compound, symmetry, system, method, remark, result
hexagonal CdH6NaSc, P-6, -, SevenNet-l3i5 (machine-learned potential), -, bulk modulus 45 GPa
"Ni-Fe-Ta-P glass (30 at.% Fe, 20 at.% Ta and 18 at.% P, balance Ni)", -, -, r2SCAN, a learned potential made the glass, density 10.2 g/cm³
SrMgYWO6, Cm, -, r2SCAN, -, lowest optical phonon at the zone centre (negative if imaginary) 111.3 cm⁻¹
Mg4TeSe2S, I-42m, -, r2SCAN, -, bulk modulus 48 GPa
tetragonal Hf4Rh3Ru, I4/mmm, -, r2SCAN, -, mean Bader charge (Hf) 1.60 e; mean Bader charge (Ru) -1.58 e; mean Bader charge (Rh) -1.61 e
tetragonal Cu2F8Y, I422, -, r2SCAN, -, states at the Fermi level per eV per atom of its element (Y 4d) 0.062; states at the Fermi level per eV per atom of its element (Cu 3d) 1.51; states at the Fermi level per eV per atom of its element (F 2p) 0.41
tetragonal MgRu2Sn, P4/mmm, -, r2SCAN, -, interband ε2 (3 eV) 12; interband ε2 (5 eV) 6.8
tetragonal CoPd3, I4/mmm, -, EAM (force field), -, volume 14.0 Å³/atom
triclinic AgCoF3, P-1, -, r2SCAN+U, -, elastic constant (C44) 7.6 GPa; elastic constant (C55) 7.6 GPa; elastic constant (C66) 13.9 GPa; elastic constant (C14) 0.3 GPa; elastic constant (C15) 2.1 GPa; elastic constant (C16) -0.4 GPa
Y2NiPd, P21/m, -, r2SCAN, -, plasma frequency 3.58 eV; rms Fermi velocity 3.83 ×10⁵ m/s; resistivity times mean free path 15.4 ×10⁻¹⁶ Ω m²; lowest plasma frequency 2.85 eV; highest plasma frequency 4.08 eV; resistivity times mean free path along best axis 12.4 ×10⁻¹⁶ Ω m²
tetragonal AlCa2LaO, P4/mmm, -, r2SCAN, -, quadrupole coupling size (La) 18.8 MHz; highest NQR line (La) 4.02 MHz; field gradient Vzz (Al) 0.45 ×10²¹ V/m²; field gradient's asymmetry (Al) 0.00; quadrupole coupling size (Al) 1.60 MHz; highest NQR line (Al) 0.480 MHz
orthorhombic CrCuInS4, Imma, -, r2SCAN, -, mean Bader charge (Cu) 0.68 e; mean Bader charge (In) 1.42 e; mean Bader charge (Cr) 1.42 e; mean Bader charge (S) -0.88 e
tetragonal HfO3Sr, -, p-type carriers, HSE06 + SOC, -, Seebeck coefficient at 300 K (doping 1e+18 per cm³) 741 μV/K; Seebeck coefficient at 300 K (doping 1e+19 per cm³) 543 μV/K; Seebeck coefficient at 300 K (doping 1e+20 per cm³) 346 μV/K; Seebeck coefficient at 300 K (doping 1e+21 per cm³) 161 μV/K
HoCrO3, Pnma, -, r2SCAN, -, shear modulus 108 GPa; Young's modulus 277 GPa
tetragonal La2PdPt4Sn3, P-4m2, -, r2SCAN, -, volume 22.0 Å³/atom
orthorhombic CuRhS4Si, Imma, absolute temperature 300 K, r2SCAN, -, cubic forces at classical thermal displacements percent of harmonic 14; four phonon percent of heat carrying phonons scattering 6; tunnelling percent of conductivity 2
Ga4TiO8, C2/m, -, HSE06, -, mean distance from Ga to its 4 nearest neighbours 1.902 Å
monoclinic Ac2HoO6Y, P21/c, -, r2SCAN, -, energy of formation -3.77 eV/atom
K2MoCl2F4, C2/m, -, r2SCAN+U, -, other spins edge below the valence band top 1.30 eV; other spins edge above the conduction band bottom 1.06 eV
monoclinic Cd3Mg2STe4, Cm, "gold-for-magnesium substitution (Au_Mg), substituted fraction x = 1/6", PBEsol, -, calculated widest gap near the Fermi level 0.684 eV; calculated gap between filled and empty levels 0.000 eV
Mg4PdSb, C2/c, -, r2SCAN, -, mean Bader basin volume (Mg) 9.1 Å³; mean Bader basin volume (Pd) 41.9 Å³; mean Bader basin volume (Sb) 56.0 Å³
P42/mnm IrO2(110) on P-4m2 HgCdTe2(001) [zincblende (100)], -, -, r2SCAN+rVV10, -, shortest distance across 2.02 Å; interface dipole 1.53 eV
rhombohedral Co2MnNiTe6, R3, -, r2SCAN, -, volume 22.3 Å³/atom
tetragonal FeHf4Si, P4/mcc, -, r2SCAN, -, energy of formation -0.38 eV/atom
trigonal Ge2LaMgPd2, P-3m1, -, r2SCAN, -, quadrupole coupling size (Mg) 4.21 MHz; highest NQR line (Mg) 1.26 MHz; field gradient Vzz (Pd) 2.66 ×10²¹ V/m²; field gradient's asymmetry (Pd) 0.00; quadrupole coupling size (Pd) 42.4 MHz; highest NQR line (Pd) 12.7 MHz
monoclinic Br4Ce, C2/m, -, r2SCAN+rVV10, -, nearest neighbours (Ce–Br) 2.66 Å
Ni3Cu3S8, R-3m, "neutral Ni interstitial, 28-atom cell, from the pure elements", LDA, doubtful: it includes the strain energy of another functional's geometry, defect formation energy -0.52 eV
Sc2PdIn8, P4/mmm, -, r2SCAN, -, resistivity times mean free path along worst axis 27.7 ×10⁻¹⁶ Ω m²
CaZrTaIr2, I-4m2, -, r2SCAN, -, mean Bader basin volume (Ca) 14.2 Å³; mean Bader basin volume (Zr) 14.6 Å³; mean Bader basin volume (Ta) 17.6 Å³; mean Bader basin volume (Ir) 30.3 Å³
monoclinic GeIn2S4, C2/m, -, r2SCAN, -, distance to the next valence band 1.04 eV
rhombohedral Al8Fe9Hf2, R-3m, -, r2SCAN, -, states at Fermi level with spin-orbit coupling 0.36 per eV per atom; cohesive energy with spin-orbit coupling 4.65 eV/atom
hexagonal B4Rh5, P63/mmc, -, r2SCAN, -, states at the Fermi level per eV per atom of its element (Rh 4d) 0.69; states at the Fermi level per eV per atom of its element (B 2p) 0.070